Calculated properties

DFT (PBEsol) gives ErSnTe in #129 a unit-cell volume of 157.8 Å³ and a number of formula units Z of 2.
DFT (r2SCAN) gives Ca$_{2}$VN$_{3}$ in #15 a unit-cell volume of 670.6 Å³ and a number of formula units Z of 8.
r2SCAN+U gives Ag$_{2}$NiCrF$_{7}$ weberite a unit-cell volume (Z = 4) of 573.3 Å³.
DFT (r2SCAN) gives KBiClF$_{3}$ in #61 a unit-cell volume (Z = 8) of 913.9 Å³.
DFT (r2SCAN) predicts that Sc(SeO3)(OH) in P-1 has a unit-cell volume of 353.6 Å³, a number of formula units Z of 4 and a volume per atom of 12.63 Å³.
PBE+U gives SrGe$_{2}$V$_{2}$O$_{8}$ in #165 a unit-cell volume of 426.9 Å³ and a number of atoms in the cell of 26.
DFT (PBEsol) gives TaNbRu2 in P4/mmm a unit-cell volume of 62.27 Å³, a number of formula units Z of 1 and a volume per atom of 15.57 Å³.
DFT (r2SCAN) gives Zr$_{2}$TiPd$_{4}$Sb$_{4}$ in #121 a unit-cell volume (22 atoms) of 491.3 Å³.
hybrid DFT (HSE06) predicts that Ta$_{2}$W$_{2}$Ti in #107 has a unit-cell volume (Z = 2) of 168.3 Å³.
r2SCAN0 gives diaspore (AlO(OH)) a unit-cell volume of 115.8 Å³ and a number of atoms in the cell of 16.
DFT (PBEsol) gives ordered Ge$_{0.4375}$Si$_{0.5625}$ in #156 a unit-cell volume of 337.3 Å³, a number of atoms in the cell of 16 and a volume per atom of 21.08 Å³.
AM05 gives Mg$_{3}$Rh$_{2}$Ir in #65 a unit-cell volume of 175.9 Å³ and a number of formula units Z of 2.
DFT (r2SCAN) gives Cu$_{3}$Hg in #194 a unit-cell volume (Z = 2) of 110.0 Å³ and a volume per atom of 13.75 Å³.
PET-OMAD-S (machine-learned potential) predicts that ScAgSe$_{2}$ in #164 has a unit-cell volume of 83.14 Å³, a number of atoms in the cell of 4 and a volume per atom of 20.78 Å³.
hybrid DFT (HSE06) predicts that ordered Ga$_{0.8}$Al$_{0.2}$As in #119 has a unit-cell volume of 458.9 Å³ and a number of atoms in the cell of 20.
DFT (PBE) gives Sc$_{4}$GaN$_{5}$ in #166 a unit-cell volume (hexagonal axes) of 333.8 Å³ and a number of formula units Z of 3.
DFT (r2SCAN) gives Rb$_{2}$AlF$_{5}$ in #123 a unit-cell volume of 144.2 Å³ and a number of atoms in the cell of 8.
DFT (r2SCAN) predicts that Ca$_{7}$Ga$_{3}$N$_{2}$ in #65 has a unit-cell volume of 553.2 Å³ and a number of formula units Z of 2.
PET-MAD-S 1.6 (machine-learned potential) predicts that Si$_{4}$Ge$_{3}$C in #215 has a unit-cell volume of 143.8 Å³, a number of atoms in the cell of 8 and a volume per atom of 17.98 Å³.
rev-vdW-DF2 predicts that SnCl$_{2}$ in #225 has a unit-cell volume of 328.0 Å³ and a number of atoms in the cell of 12.
DFT (PBE) predicts that MgC$_{2}$ in #139 has a unit-cell volume of 74.80 Å³ and a number of formula units Z of 2.
DFT (r2SCAN) predicts that Zn2Al in P63/mmc has a unit-cell volume of 180.8 Å³ and a number of formula units Z of 4.
DFT (r2SCAN) predicts that ScZrSe in #63 has a unit-cell volume (12 atoms) of 262.4 Å³.
DFT (r2SCAN) gives Ru$_{4}$Cu$_{3}$Al$_{3}$ in #12 a unit-cell volume (20 atoms) of 258.8 Å³ and a volume per atom of 12.94 Å³.
HISS predicts that Zr$_{8}$Pd in #139 has a unit-cell volume (Z = 2) of 397.4 Å³.
SOGGA gives Li$_{2}$BaBiP in #107 a unit-cell volume (Z = 2) of 232.0 Å³.
SevenNet-l3i5 (machine-learned potential) predicts that NiPtAg$_{6}$Cu$_{8}$ in #6 has a unit-cell volume of 231.6 Å³, a number of atoms in the cell of 16 and a volume per atom of 14.47 Å³.
DFT (PBE) gives ZrCrCo2 in P63mc a unit-cell volume (24 atoms) of 327.6 Å³.
r2SCAN+rVV10 predicts that VSb$_{3}$O$_{7}$ in #2 has a unit-cell volume of 684.2 Å³ and a number of atoms in the cell of 44.
DFT (r2SCAN) predicts that HfNbO4 in P21212 has a unit-cell volume (Z = 2) of 145.4 Å³.
DFT (r2SCAN) gives alpha-Ta a unit-cell volume (2 atoms) of 36.08 Å³.
EAM (force field) gives W$_{3}$Co$_{2}$Al$_{3}$ in #189 a unit-cell volume (Z = 1) of 128.3 Å³.